formula	theory	remark	density [g/cm³]	elastic modulus [GPa]	mean number of nearest neighbours	mean nearest-neighbour bond distance [Å]	formation energy [eV atom⁻¹]
amorphous As31Ge24Se37Te8	r²SCAN+rVV10	a learned potential made the glass	4.657	22.045	2.787	2.462	-0.054